r2SCAN run on RbNiH3 (P6_3/mmc, #194) finished: energy above hull = 0.0 meV/atom, cohesive energy = 2.74 eV/atom, density = 3.53 g/cm³
r2SCAN run on LuAl3(BO3)4 (R32) finished: energy above hull = 0.0 meV/atom, cohesive energy = 6.77 eV/atom, density = 4.58 g/cm³
r²SCAN+rVV10 run on Rb2DyYSe4 (P2/m) (remark: 4f levels left out) finished: energy above hull = 0.0 meV/atom, density = 5.10 g/cm³
r²SCAN+U run on Tl3PbCu2F9 (C2, #5) finished: energy above hull = 26 meV/atom, density = 7.53 g/cm³, formation energy with spin-orbit coupling = -1.974 eV/atom
r2SCAN run on BaTiPdAs2 (I-4m2, #119) finished: energy above hull = 0.0 meV/atom, cohesive energy = 4.44 eV/atom, density = 6.36 g/cm³
r²SCAN+rVV10 run on AlSnBrCl4 (C2/m, #12) finished: energy above hull = 44 meV/atom, cohesive energy = 3.45 eV/atom, density = 2.68 g/cm³, formation energy with spin-orbit coupling = -1.456 eV/atom
r2SCAN run on Rb2LiYbF6 (Fm-3m, #225) finished: energy above hull = 2 meV/atom, cohesive energy = 4.52 eV/atom, density = 5.07 g/cm³, formation energy with spin-orbit coupling = -3.496 eV/atom
r²SCAN+rVV10 run on Hg5N4 (C2/m, #12) finished: energy above hull = 145 meV/atom, cohesive energy = 2.42 eV/atom, density = 7.07 g/cm³, formation energy with spin-orbit coupling = 0.158 eV/atom
r2SCAN run on Tb3Si2S8I (C2/c, #15) (remark: 4f levels left out) finished: energy above hull = 13 meV/atom, density = 4.80 g/cm³, formation energy with spin-orbit coupling = -1.628 eV/atom [experiment: density = 4.858 g/cm³ (single crystal, calculated from X-ray cell)]
r²SCAN+rVV10 run on Na2MnPa2Se6 (C2/m) finished: energy above hull = 54 meV/atom, cohesive energy = 4.67 eV/atom, density = 5.77 g/cm³, formation energy with spin-orbit coupling = -1.424 eV/atom
r²SCAN+rVV10 run on C9H10BrIO (P-1, #2) finished: energy above hull = 214 meV/atom, cohesive energy = 4.55 eV/atom, density = 2.24 g/cm³, formation energy with spin-orbit coupling = -0.075 eV/atom
r2SCAN run on SrCuCrSe3 (P2_1/m, #11) finished: energy above hull = 40 meV/atom, cohesive energy = 3.96 eV/atom, density = 5.57 g/cm³
r²SCAN+rVV10 run on KBiCdBr6 (P-31c, #163) finished: energy above hull = 23 meV/atom, cohesive energy = 2.67 eV/atom, density = 4.44 g/cm³, formation energy with spin-orbit coupling = -1.106 eV/atom
r2SCAN run on BaLuF5 (C2/c, #15) finished: energy above hull = 0.0 meV/atom, cohesive energy = 5.88 eV/atom, density = 6.64 g/cm³
r2SCAN run on ZnGa2SiAs4 (I-42m, #121) finished: energy above hull = 1 meV/atom, cohesive energy = 3.28 eV/atom, density = 5.00 g/cm³
r²SCAN+rVV10 run on C15H15FN2O2 (P-1, #2) finished: energy above hull = 229 meV/atom, cohesive energy = 4.97 eV/atom, density = 1.45 g/cm³
r²SCAN+rVV10 run on ZnInGaTeSe3 (P1) finished: energy above hull = 19 meV/atom, cohesive energy = 3.23 eV/atom, density = 5.37 g/cm³, formation energy with spin-orbit coupling = -0.661 eV/atom
r²SCAN+rVV10 run on NaSr2InBr6 (R3) finished: energy above hull = 67 meV/atom, cohesive energy = 3.55 eV/atom, density = 3.69 g/cm³
r2SCAN run on ZnGa2SeS3 (P1) finished: energy above hull = 4 meV/atom, cohesive energy = 3.51 eV/atom, density = 4.14 g/cm³
r2SCAN run on CsRb2IrF6 (Pmmn, #59) finished: energy above hull = 34 meV/atom, cohesive energy = 3.94 eV/atom, density = 4.70 g/cm³, formation energy with spin-orbit coupling = -2.493 eV/atom
r2SCAN run on LaCdSbO (P4/nmm) finished: energy above hull = 0.0 meV/atom, cohesive energy = 4.52 eV/atom, density = 6.98 g/cm³, formation energy with spin-orbit coupling = -1.919 eV/atom
r²SCAN+rVV10 run on C24H28N2O6 (P-1, #2) finished: energy above hull = 159 meV/atom, cohesive energy = 4.88 eV/atom, density = 1.41 g/cm³
r2SCAN run on Sr2CeF8 (I-42m) finished: energy above hull = 64 meV/atom, cohesive energy = 5.42 eV/atom, density = 4.19 g/cm³
r2SCAN run on CsRb2ZnH5 (I4/mcm, #140) finished: energy above hull = 2 meV/atom, cohesive energy = 2.02 eV/atom, density = 3.32 g/cm³
r²SCAN+U+rVV10 run on Cs4MnAs2Cl12 (R-3m, #166) finished: energy above hull = 2 meV/atom, density = 3.52 g/cm³
r²SCAN+rVV10 run on LaCeBr6 (Amm2) finished: energy above hull = 10 meV/atom, cohesive energy = 4.42 eV/atom, density = 5.17 g/cm³
r2SCAN run on TlUSbO6 (Imma, #74) finished: energy above hull = 12 meV/atom, cohesive energy = 5.22 eV/atom, density = 7.02 g/cm³, formation energy with spin-orbit coupling = -2.207 eV/atom
r2SCAN run on KPuO2(CO3) (P6_3/mmc, #194) finished: energy above hull = 0.0 meV/atom, cohesive energy = 5.69 eV/atom, density = 5.58 g/cm³, formation energy with spin-orbit coupling = -2.467 eV/atom
r²SCAN+rVV10 run on C12H6N4 (C2/c) finished: energy above hull = 369 meV/atom, cohesive energy = 5.49 eV/atom, density = 1.47 g/cm³
r²SCAN+rVV10 run on K2AgNbTe4 (Fddd, #70) finished: energy above hull = 7 meV/atom, cohesive energy = 3.46 eV/atom, density = 4.60 g/cm³, formation energy with spin-orbit coupling = -0.731 eV/atom
r2SCAN run on Tl2NiNp3O12 (C2/m) finished: energy above hull = 71 meV/atom, cohesive energy = 5.37 eV/atom, density = 7.36 g/cm³, formation energy with spin-orbit coupling = -2.295 eV/atom
r²SCAN+rVV10 run on GaSeBr7 (Pc, #7) finished: energy above hull = 0.0 meV/atom, cohesive energy = 2.30 eV/atom, density = 3.91 g/cm³